Task: estimate the r2SCAN result for the (0001) surface plane of rhombohedral lithium nitrate (#167) (outermost layer a half-occupied layer of Li, subsurface NO3).
Answer: outer atoms move out from slab middle (Li) -0.73 Å

Task: estimate the r2SCAN result for the (100) surface of SrPd2Al9 (I41/amd) (ending in half a plane of SrPdAl over 2 Al).
Answer: outer atoms move out from slab middle (Sr) 0.04 Å, outer atoms move out from slab middle (Pd) -0.21 Å and outer atoms move out from slab middle (Al) -0.10 Å

Q: What does r2SCAN give for the (10-1) surface plane of monoclinic Sb1 Sc3 Se2 (#15) (outermost layer Sb1 Sc3 Se2, subsurface Sb1 Sc3 Se2)?
A: The outer atoms move out from slab middle (Sc) is -0.24 Å, the outer atoms move out from slab middle (Se) is 0.07 Å and the outer atoms move out from slab middle (Sb) is 0.41 Å.

Q: What does r2SCAN give for the (101) surface plane of tetragonal Hg1 Pd5 Se1 (#123) (outermost layer a half-occupied layer of Pd, subsurface Pd and Pd)?
A: The outer atoms move out from slab middle (Pd) is -0.32 Å.

Q: What does r2SCAN+rVV10 give for the (010) surface plane of triclinic C12H12BIN8Pb (#2) (outermost layer I, subsurface N)?
A: The outer atoms move out from slab middle (I) is -0.63 Å.

Q: What does r2SCAN give for the (001) surface of chalcopyrite ZnSiP2 (I-42d) (ending in half a plane of P over ZnSi)?
A: The outer atoms move out from slab middle (P) is 0.06 Å.

Task: estimate the r2SCAN+rVV10 result for the (001) surface of K2NdP2S7 (P21/c) (ending in S over S and K).
Answer: outer atoms move out from slab middle (S) 0.10 Å

Q: What does r2SCAN give for the (100) surface of Ca3MgSi2O8 (P21/c) (ending in O (out of CaO2) over CaO (out of CaO2) and Si)?
A: The outer atoms move out from slab middle (O) is -0.39 Å.

Q: What does r2SCAN give for the (110) surface plane of B2 LaMg (outermost layer LaMg, subsurface LaMg)?
A: The outer atoms move out from slab middle (Mg) is -0.17 Å and the outer atoms move out from slab middle (La) is 0.00 Å.

Task: estimate the r2SCAN result for the (10-10) surface plane of trigonal Fe1 S6 Ti3 (#163) (outermost layer a half-occupied layer of Fe2S4, subsurface Ti3S4).
Answer: outer atoms move out from slab middle (Fe) -0.62 Å

Task: estimate the r2SCAN result for the (001) surface plane of monoclinic Ga3 Ir1 Y3 (#12) (outermost layer Ga, subsurface Ir).
Answer: outer atoms move out from slab middle (Ga) 0.03 Å

Q: What does r2SCAN+U give for the (010) surface plane of monoclinic iron(III) niobate (#12) (outermost layer FeNbO4, subsurface FeNbO4)?
A: The outer atoms move out from slab middle (Nb) is -0.08 Å and the outer atoms move out from slab middle (Fe) is -0.07 Å.

Q: What does r2SCAN give for the (110) surface of TiTaN (Pnma) (ending in Ta over TiN)?
A: The outer atoms move out from slab middle (Ta) is -0.10 Å.

Q: What does r2SCAN+U give for the (010) surface plane of Tutton salt Rb2Mn(SO4)2·6H2O (outermost layer O, subsurface H)?
A: The outer atoms move out from slab middle (O) is -0.04 Å.

Task: estimate the r2SCAN result for the (10-11) surface plane of hexagonal O1 Sc2 Zr1 (#194) (outermost layer a half-occupied layer of O, subsurface Zr).
Answer: outer atoms move out from slab middle (O) -0.35 Å

Task: estimate the r2SCAN result for the (10-10) surface plane of hexagonal Mg1 Pr1 Pt1 (#189) (outermost layer Pr, subsurface Pt).
Answer: outer atoms move out from slab middle (Pr) -0.14 Å

Task: estimate the r2SCAN result for the (101) surface plane of orthorhombic CsNaMoO4·2H2O (#19) (outermost layer O, subsurface Cs).
Answer: outer atoms move out from slab middle (O) -0.06 Å

Q: What does r2SCAN+rVV10 give for the (10-10) surface plane of rhombohedral I12 La6 Na1 Os1 (#148) (outermost layer I, subsurface I, I, La, I, La, I, I, La and NaOs)?
A: The outer atoms move out from slab middle (I) is -0.01 Å.

Task: estimate the r2SCAN result for the (101) surface of ZnBeO2 (I-42d) (ending in half a plane of O over Zn).
Answer: outer atoms move out from slab middle (O) -0.03 Å

Q: What does r2SCAN give for the (001) surface of Hf3Ge (P42/n) (ending in Hf (out of HfGe) over Ge (out of HfGe), Hf, 2 Hf, Hf, HfGe and HfGe)?
A: The outer atoms move out from slab middle (Hf) is -0.31 Å.

Task: estimate the r2SCAN result for the (010) surface plane of orthorhombic potassium tetrafluoroberyllate (#62) (outermost layer F, subsurface K2BeF2).
Answer: outer atoms move out from slab middle (F) -0.10 Å

Task: estimate the r2SCAN result for the (010) surface plane of monoclinic Ga6 O14 Sr5 (#14) (outermost layer a half-occupied layer of Sr2Ga2O4, subsurface O).
Answer: outer atoms move out from slab middle (Ga) -0.67 Å and outer atoms move out from slab middle (Sr) -0.41 Å

Q: What does r2SCAN give for the (101) surface of TbNiGa (Pnma) (ending in Tb over TbNi)?
A: The outer atoms move out from slab middle (Tb) is -0.16 Å.

Task: estimate the r2SCAN result for the (021) surface plane of orthorhombic Co2 Mn1 (#63) (outermost layer Mn, subsurface Co).
Answer: outer atoms move out from slab middle (Mn) 0.04 Å